DFT results

## Ba₃Te₂S (Immm)
r2SCAN+rVV10 results
mean net atomic charge of Ba from Bader analysis: 1.43 e
mean net atomic charge of Te from Bader analysis: -1.40 e
mean net atomic charge of S from Bader analysis: -1.49 e